crystal & symmetry & method & result \\
\hline
SiTi₃ & Cmcm & GGA-PBEsol & unit cell volume 252.6 Å³; number of atoms in the cell 16 \\
B₂GaN₃ & Cmc2₁ & HSE06 hybrid DFT & unit cell volume (Z = 4) 179.5 Å³ \\
Pd₄Sb₄SeTe₃ & R3 & PET-MAD-S 1.6 (machine-learned potential) & unit-cell volume (hexagonal axes) 848.1 Å³; number of atoms in the cell 36 \\
NiSbSr & P6₃/mmc & r2SCAN meta-GGA & conventional cell volume (6 atoms) 151.9 Å³; volume per atom 25.32 Å³ \\
CdGeK₂S₄ & I-4 & r2SCAN meta-GGA & unit cell volume 432.8 Å³; number of formula units Z 2 \\
SiC (silicon carbide) & Imm2 & RPBE & unit cell volume 219.3 Å³; number of atoms in the cell 20 \\
Fe₂Ge₂Mg₂N & C2/m & PET-MAD-S 1.6 (machine-learned potential) & volume of the unit cell 196.8 Å³; number of atoms in the cell 14; volume per atom 14.06 Å³ \\
elpasolite CLYC & Fm-3m & vdW-DF-C09 & volume of the unit cell (Z = 4) 1105 Å³ \\
TlPbI₃ (thallium lead iodide) & Cmcm & GGA-PBEsol & unit cell volume 793.2 Å³; number of atoms in the cell 20; volume per atom 39.66 Å³ \\
Cs₂F₆Tc & P-3m1 & MACE-MPA-0 (machine-learned potential) & volume of the unit cell 183.7 Å³; number of atoms in the cell 9 \\
AgSe₄Y₆ & Cmcm & r2SCAN+rVV10 & unit cell volume 1104 Å³; number of formula units Z 4 \\
Y₂O₃ (yttrium oxide) & R-3c & PET-OMAD-S (machine-learned potential) & volume of the conventional unit cell (hexagonal axes) 427.7 Å³; number of formula units Z 6 \\
K2MnVF6 & Fm-3m & GGA-PBE & unit cell volume 594.0 Å³; number of atoms in the cell 40 \\
HMo & P4₂/mmc & r2SCAN meta-GGA & cell volume V (4 atoms) 37.64 Å³ \\
Co₂In₅Zr₄ & P2/m & GGA-PBEsol & cell volume (Z = 1) 215.8 Å³; volume per atom 19.62 Å³ \\
LiN₄ReZn₂ & Pmn2₁ & r2SCAN meta-GGA & cell volume 192.8 Å³; number of atoms in the cell 16 \\